Computed values

1. rhombohedral GaAlSb<sub>2</sub> (R3m): PBEsol on HSE06 bands + SOC isotropically averaged electron mobility μ<sub>e</sub> at room temperature 10410 cm2/V·s, electron mobility perpendicular to the c axis at room temperature 11450 cm2/V·s, electron mobility μ<sub>e</sub> in the c direction at room temperature 8340 cm2/V·s; vs measured: Al0.5Ga0.5Sb (alloy, F-43m): electron mobility 119 cm²/(V s) (film, 4.1e+17 carriers per cm³, 300 K, Hall mobility, n-type, Te-doped, in the dark)
2. cubic V<sub>2</sub>MnFe (Fm-3m): r²SCAN + SOC spin-only magnetisation 0.22 T
3. tetragonal ScPd<sub>4</sub>Au<sub>4</sub> (I4/mmm): r2SCAN absorptive part of the interband relative permittivity at 0.5 eV 35, absorptive part of the interband relative permittivity at 0.75 eV 31, absorptive part of the interband relative permittivity at 1 eV 28, absorptive part of the interband relative permittivity at 1.25 eV 28, absorptive part of the interband relative permittivity at 1.5 eV 28, absorptive part of the interband relative permittivity at 2 eV 17
4. Ba4MnRuO8 (Cmmm): r²SCAN+U and HSE06 static k value 19.7
5. orthorhombic Nb<sub>2</sub>MnPt<sub>3</sub> (Cmmm): r2SCAN Nb-site μ<sub>spin</sub> magnitude (incl. SOC) 0.45 Bohr magnetons, Mn-site μ<sub>spin</sub> magnitude (incl. SOC) 3.62 Bohr magnetons
6. A-type lanthanum(III) oxide, N<sub>O</sub>–V<sub>La</sub>: HSE06 (+2/+1) CTL above the VBM 2.44 eV, (+2/+1) CTL below the CBM 2.87 eV, (−3/−4) CTL above the VBM 3.05 eV, (−3/−4) CTL below the CBM 2.25 eV
7. orthorhombic Ca<sub>2</sub>Cu<sub>5</sub>Al<sub>5</sub> (Pmmm): r2SCAN absorptive part of the interband relative permittivity at 0.5 eV 96, absorptive part of the interband relative permittivity at 0.75 eV 42, absorptive part of the interband relative permittivity at 1 eV 18, absorptive part of the interband relative permittivity at 1.25 eV 11, absorptive part of the interband relative permittivity at 1.5 eV 14, absorptive part of the interband relative permittivity at 2 eV 19
8. monoclinic Cs<sub>2</sub>Cu<sub>3</sub>SnF<sub>12</sub> (P2<sub>1</sub>/c): r2SCAN electron mass parallel to the b-axis 6.2 m_e, electron m* (∥ c) 9.3 m_e
9. monoclinic Rb<sub>2</sub>PrErTe<sub>4</sub> (P2/m): r²SCAN+rVV10 mean atomic volume 37.8 Å^3/atom
10. P63/mmc Er(0001) on P-3m1 Ni2In3(01-11): r²SCAN+rVV10 work of separation per unit area 2.73 J/m², shortest distance across the interface 2.62 angstrom, contact potential difference V<sub>CPD</sub> -0.89 eV
11. YSc2Sn (P4/mmm): r2SCAN absorptive part of the interband relative permittivity at 3 eV 8.8, absorptive part of the interband relative permittivity at 5 eV 12
12. trigonal BaAc<sub>2</sub>Al<sub>2</sub>TiO<sub>9</sub> (P3m1): r2SCAN volumetric mass density 7.77 g/cm³, formation energy with respect to competing phases 15 meV atom⁻¹, cohesive energy per atom 6.62 eV atom⁻¹
13. Zr2V3Ir (R-3m): PBEsol formation enthalpy -0.44 eV atom⁻¹
14. Ca2RhCuGa (Imm2): r2SCAN modulus of elasticity in shear 30.4 GPa, tensile modulus 79.1 GPa, Poisson ratio 0.30, volumetric mass density 5.12 g/cm³, bulk modulus 64.3 GPa, elastic anisotropy index Aᵁ 0.39
15. Mg<sub>0.25</sub>Ni<sub>0.75</sub>PdF<sub>6</sub> (R-3), random alloy: r²SCAN+U alloy formation energy relative to the end members 0.2 meV atom⁻¹, ΔH<sub>mix</sub>/[x(1 − x)] 0.011 eV per shared site, total spin moment per atom 0.19 μ_B/atom, volumetric mass density 4.77 g/cm³, departure of the cell volume from Vegard's law (positive if larger) -0.1 %
16. GeCl3F3Si (C2/m): HSE06+D3 minimum first-shell distance around Si 2.007 angstrom, maximum first-shell Si–neighbour separation r<sub>max</sub> 2.011 angstrom
17. PtAuF6 (C2/c): HSE06 calculated lowest direct bandgap 2.00 eV, calculated energy gap including spin-orbit interaction 1.99 eV
18. TiAg2Ga (P63/mmc): PBEsol lowest optical phonon frequency at Γ (imaginary shown as negative) 16.93 1/cm
19. Cu2MgSnTe4 (I-4), interstitial H, in the growth that favours it most: r²SCAN+rVV10 with HSE06 band edges defect formation energy at mid-gap 1.68 eV
20. tetragonal Ti<sub>3</sub>Co<sub>5</sub>Al<sub>2</sub> (P4/mmm): r²SCAN+rVV10 net spin moment 0.32 μ_B/atom
21. monoclinic Sr<sub>3</sub>La(CN<sub>2</sub>)<sub>2</sub>F<sub>5</sub> (Cm), strontium vacancy hopping, ion charge: 2, path: the easiest: r²SCAN on a learned potential's paths migration energy barrier 0.92 eV
22. orthorhombic BaMgHF<sub>3</sub> (Cmcm): r2SCAN ⟨V<sub>Bader</sub>⟩(Ba) 23.6 Å^3, ⟨V<sub>Bader</sub>⟩(Mg) 4.9 Å^3, ⟨V<sub>Bader</sub>⟩(H) 12.4 Å^3, ⟨V<sub>Bader</sub>⟩(F) 14.6 Å^3
23. monoclinic LiAg<sub>5</sub>F<sub>6</sub> (C2/m): r2SCAN hole effective mass at 4° from [10−1] 1.1 m_e, hole effective mass at 10° from [101] 6.2 m_e, hole effective mass along b 6.6 m_e
24. C2/m Ni3Sn4(001) on Pn-3m Cu2O(110): r²SCAN+rVV10 shortest distance across the interface 2.04 angstrom
25. orthorhombic InAsSe (Pnma): r²SCAN+rVV10 E<sub>exf</sub> 21.8 meV/Å^2, E<sub>exfol</sub>/atom 106 meV atom⁻¹, ionization potential (IP) of the isolated layer 5.56 eV, 1L electron affinity 4.14 eV
26. orthorhombic MoCr<sub>3</sub> (Cmcm), (001)-oriented surface: r2SCAN surface formation energy 2.69 J/m²
27. RhSnS (P21/c), (100) surface, ending in S over Rh, from the bulk band edges: r2SCAN conduction band minimum below the vacuum level 5.00 eV
28. tetragonal Ga<sub>2</sub>TeS<sub>4</sub> (I4/m), electrons: r²SCAN + SOC S at carrier concentration 1e+18 cm⁻³ and T = 300 K -579 uV/K, S at carrier concentration 1e+19 cm⁻³ and T = 300 K -383 uV/K, S at carrier concentration 1e+20 cm⁻³ and T = 300 K -201 uV/K, S at carrier concentration 1e+21 cm⁻³ and T = 300 K -73 uV/K
29. tetragonal Ba<sub>2</sub>Mg<sub>3</sub>AgGe<sub>4</sub> (P-4m2): r2SCAN N(E<sub>F</sub>) 0.38 per eV per atom
30. TiSiO4 (F-43m), Hf substituting for Ti, 25% Hf: PBEsol+DMFT largest paramagnetic-state d-shell local moment at long times 0.021 Bohr magnetons, largest equal-time local magnetic moment of any d shell 1.203 Bohr magnetons
31. tetragonal AgCu<sub>5</sub> (P4/mmm), uniaxial [110] strain of +1.5%, laterally clamped: r²SCAN+SOC calculated energy band gap 0.00 eV
32. cubic Mg<sub>3</sub>Ni<sub>2</sub>Zn (Fd-3m): r2SCAN modulus of elasticity in shear 40.8 GPa, tensile modulus 105 GPa, Poisson ratio 0.29, volumetric mass density 4.58 g/cm³, bulk modulus 81.8 GPa, elastic anisotropy index Aᵁ 0.08